DFT results

Au / AM05 / cell volume V 67.68 Å³ / number of atoms in the cell 4 / volume per atom 16.92 Å³
CdMgSe<sub>2</sub> [P3m1, trigonal] / MACE-MPA-0 (machine-learned potential) / cell volume V 115.0 Å³ / number of formula units Z 1 / volume per atom 28.74 Å³
CsRh8Be2Al4Te2 [P4/mmm] / r2SCAN / cell volume V (17 atoms) 287.1 Å³
CsZnInAs<sub>2</sub> [Cccm, orthorhombic] / HSE06+D3 / cell volume V (20 atoms) 533.0 Å³
Co2Pt2Cu [Imm2] / EAM (force field) / cell volume V (10 atoms) 126.1 Å³
Zn<sub>3</sub>Ta<sub>2</sub>Se<sub>3</sub> [Pmc2<sub>1</sub>, orthorhombic] / r2SCAN / cell volume V 1025 Å³ / number of atoms in the cell 48
MnPt<sub>2</sub>Zn<sub>8</sub> [Immm, orthorhombic] / PET-OMat-S (machine-learned potential) (remark: not the ground state) / cell volume V (Z = 2) 328.8 Å³
K<sub>2</sub>CaCdSb<sub>2</sub> [P-4m2, tetragonal] / LDA / cell volume V (Z = 1) 192.5 Å³
Sc<sub>3</sub>SnS<sub>2</sub> [C2/m, monoclinic] / r2SCAN / cell volume V (Z = 2) 237.9 Å³ / volume per atom 19.83 Å³
Y<sub>4</sub>Hf<sub>3</sub>O<sub>12</sub> [P-1, triclinic] / SevenNet-l3i5+D3(BJ) (machine-learned potential) / cell volume V (Z = 1) 250.6 Å³
CaInN [P4/nmm] / r2SCAN+rVV10 / cell volume V 108.1 Å³ / number of atoms in the cell 6
AgBa<sub>2</sub>ReO<sub>6</sub> [Fm-3m, cubic] / r2SCAN / cell volume V (Z = 4) 603.2 Å³
In [I4/mmm] / BEEF-vdW / cell volume V 57.48 Å³ / number of atoms in the cell 2
NbCo2Ni [P4/mmm] / PBEsol / cell volume V (4 atoms) 46.70 Å³
NiIn4 [I4/mmm] / PET-OMat-S (machine-learned potential) / cell volume V 228.5 Å³ / number of formula units Z 2
BaInSi [P6<sub>3</sub>/mmc, hexagonal] / r2SCAN / cell volume V (Z = 4) 367.8 Å³
Ge<sub>7</sub>PoO<sub>16</sub> [P2, monoclinic] / HSE06 / cell volume V (Z = 1) 391.9 Å³
TaNbN2 [P-6m2] / PBEsol / cell volume V 41.68 Å³ / number of formula units Z 1
Ti<sub>5</sub>As<sub>3</sub> [P6<sub>3</sub>/mcm, hexagonal] / r2SCAN / cell volume V (Z = 2) 253.8 Å³
NaYbP<sub>2</sub>S<sub>6</sub> [P-1, triclinic] / PBE / cell volume V 469.8 Å³ / number of atoms in the cell 20 / volume per atom 23.49 Å³
open-framework Si (Si24) [Cmcm] / r2SCAN / cell volume V 520.9 Å³ / number of atoms in the cell 24
In4NAs3 [Cmmm] / SevenNet-l3i5 (machine-learned potential) / cell volume V 333.7 Å³ / number of atoms in the cell 16 / volume per atom 20.86 Å³
VW<sub>2</sub>Ge<sub>6</sub> [C2/m, monoclinic] / r2SCAN / cell volume V (Z = 2) 267.5 Å³
Rb<sub>6</sub>Li<sub>2</sub>Ag<sub>4</sub>Bi<sub>3</sub>Sb [Cm, monoclinic] / MACE-MPA-0 (machine-learned potential) (remark: doubtful: it relaxed to a cell whose proportions differ from the given one's by over 8%) / cell volume V (32 atoms) 1181 Å³
K<sub>2</sub>NaV<sub>3</sub>O<sub>9</sub> [Pm, monoclinic] / PBE+U / cell volume V (Z = 2) 442.2 Å³
SrCaLaI<sub>7</sub> [C2/m, monoclinic] / r2SCAN+rVV10 / cell volume V (40 atoms) 2690 Å³
Sr<sub>3</sub>Tl<sub>6</sub>As<sub>4</sub>P<sub>2</sub> [P-1, triclinic] / PET-OMAD-S (machine-learned potential) / cell volume V (Z = 1) 429.8 Å³
Zr<sub>3</sub>SiO<sub>8</sub> [P-43m, cubic] / PBEsol+U / cell volume V (12 atoms) 125.3 Å³ / volume per atom 10.44 Å³
BaAuIn2Ge [I4mm] / PBEsol / cell volume V 251.4 Å³ / number of atoms in the cell 10
In<sub>3</sub>GaS<sub>6</sub> [P1, triclinic] / PET-OMat-S+D3(BJ) (machine-learned potential) / cell volume V (10 atoms) 247.6 Å³
Pd<sub>2</sub>PSb<sub>2</sub>I [P2<sub>1</sub>, monoclinic] / PBEsol / cell volume V 259.5 Å³ / number of formula units Z 2 / volume per atom 21.62 Å³
HfTiO<sub>4</sub> [Pc, monoclinic] / CHGNet 0.3.0 (machine-learned potential) / cell volume V (12 atoms) 133.0 Å³